First-principles data

We ran DFT-r2SCAN on Li2CuNbS4 [P31] and found that its theoretical Kane energy at the minimum direct band gap is 0.01 eV.